Computed values

Y12Co6Te (Im-3) was studied in r2SCAN + spin-orbit coupling, where its orbital contribution to the Y magnetic moment with spins oriented along the a axis equals -0.003 μB and its orbital contribution to the Co magnetic moment with spins oriented along the a axis equals 0.042 μB.

V3Mn4Co (No. 123) was studied in r2SCAN + spin-orbit coupling, where its cobalt orbital moment m_orb for S ∥ c equals 0.055 μB and its orbital contribution to the Co magnetic moment with spins oriented along the a axis equals 0.053 μB.

Within r2SCAN + spin-orbit coupling, Hf2FePd (No. 123) is found to have an iron orbital moment m_orb for S ∥ c of 0.020 μB and an orbital contribution to the Fe magnetic moment with spins oriented along the a axis of 0.028 μB.

Within r2SCAN + spin-orbit coupling, YVMnGe2 (No. 119) is found to have an yttrium orbital moment m_orb for S ∥ c of -0.002 μB, a vanadium orbital moment m_orb for S ∥ c of -0.038 μB and an orbital contribution to the V magnetic moment with spins oriented along the a axis of -0.032 μB.

Within r2SCAN + spin-orbit coupling, TaCoNi6 (P4/mmm) is found to have an orbital contribution to the Co magnetic moment with spins oriented along the a axis of 0.078 μB.

CoMnSe4 (No. 10) was studied in r2SCAN + spin-orbit coupling, where its orbital magnetic moment of cobalt with spins along the b axis equals 0.022 μB and its orbital moment per Co atom for M ∥ [−0.04 0 1] equals 0.015 μB.

Within r2SCAN + spin-orbit coupling, NbV3Se2S6 (No. 25) is found to have a niobium orbital moment m_orb for S ∥ c of -0.004 μB, an orbital contribution to the Nb magnetic moment with spins oriented along the a axis of -0.004 μB and an orbital contribution to the Se magnetic moment with spins oriented along the a axis of 0.003 μB.

Within r2SCAN + spin-orbit coupling, Fe5Ni5Cu2 (C2/m) is found to have an orbital magnetic moment of copper with spins along the b axis of 0.006 μB.

Within r2SCAN + spin-orbit coupling, Ti3VGa2 (P-3m1) is found to have a vanadium orbital moment m_orb for S ∥ c of -0.017 μB and an orbital contribution to the V magnetic moment with spins oriented along the a axis of -0.017 μB.

Within r2SCAN + spin-orbit coupling, V6MoCr (Cmmm) is found to have an orbital contribution to the Mo magnetic moment with spins oriented along the a axis of -0.003 μB and an orbital magnetic moment of molybdenum with spins along the b axis of -0.003 μB.

Within r2SCAN + spin-orbit coupling, TiMnSn (No. 194) is found to have a titanium orbital moment m_orb for S ∥ c of -0.019 μB.

Y2CoAgC (No. 123) was studied in r2SCAN + spin-orbit coupling, where its cobalt orbital moment m_orb for S ∥ c equals 0.059 μB.

Within r2SCAN + spin-orbit coupling, CrMnPtGa (No. 216) is found to have an orbital contribution to the Mn magnetic moment with spins oriented along the a axis of 0.019 μB and an orbital contribution to the Pt magnetic moment with spins oriented along the a axis of 0.021 μB.

Pd2CrTe6 (C2/m) was studied in r2SCAN + spin-orbit coupling, where its orbital magnetic moment of chromium with spins along the b axis equals -0.006 μB.

Within r2SCAN + spin-orbit coupling, Li4CrReO6 (No. 5) is found to have an orbital moment per Cr atom for M ∥ [1 0.38 0.03] of -0.037 μB, an orbital moment per Re atom for M ∥ [1 0.38 0.03] of -0.356 μB, an orbital moment per Cr atom for M ∥ [0 0.27 1] of -0.033 μB and an orbital moment per Re atom for M ∥ [0 0.27 1] of -0.354 μB.

NaTl2V3F12 (No. 166) was studied in r2SCAN + spin-orbit coupling, where its vanadium orbital moment m_orb for S ∥ c equals -0.044 μB and its orbital contribution to the V magnetic moment with spins oriented along the a axis equals -0.027 μB.

Co2NiRh (No. 119) was studied in r2SCAN + spin-orbit coupling, where its nickel orbital moment m_orb for S ∥ c equals 0.037 μB and its orbital contribution to the Ni magnetic moment with spins oriented along the a axis equals 0.040 μB.

TiMn3Ga2C2 (No. 156) was studied in r2SCAN + spin-orbit coupling, where its titanium orbital moment m_orb for S ∥ c equals -0.004 μB.

Within r2SCAN + spin-orbit coupling, Zr2CrPt9 (No. 123) is found to have a zirconium orbital moment m_orb for S ∥ c of -0.008 μB, a chromium orbital moment m_orb for S ∥ c of 0.053 μB, a m_orb(Zr) for M ∥ [110] of -0.009 μB and a m_orb(Cr) for M ∥ [110] of 0.065 μB.

TiNbNi2Si4 (P4mm) was studied in r2SCAN + spin-orbit coupling, where its titanium orbital moment m_orb for S ∥ c equals 0.003 μB, its niobium orbital moment m_orb for S ∥ c equals 0.003 μB, its nickel orbital moment m_orb for S ∥ c equals 0.026 μB and its orbital contribution to the Ti magnetic moment with spins oriented along the a axis equals -0.003 μB.

Within r2SCAN + spin-orbit coupling, Mn4NiZnN2 (No. 187) is found to have an orbital contribution to the Ni magnetic moment with spins oriented along the a axis of 0.027 μB and a nickel orbital moment m_orb for S ∥ c of 0.034 μB.

Within r2SCAN + spin-orbit coupling, TiNiRhPt (No. 47) is found to have a titanium orbital moment m_orb for S ∥ c of -0.004 μB and an orbital magnetic moment of nickel with spins along the b axis of 0.029 μB.

AgCr2O6 (No. 2) was studied in r2SCAN + spin-orbit coupling, where its orbital moment per Ag atom for M ∥ [0.10 1 −0.16] equals 0.007 μB and its orbital moment per Ag atom for M ∥ [1 −0.22 0.08] equals 0.005 μB.

Within r2SCAN + spin-orbit coupling, Sc2CoPtC (No. 123) is found to have a platinum orbital moment m_orb for S ∥ c of 0.072 μB.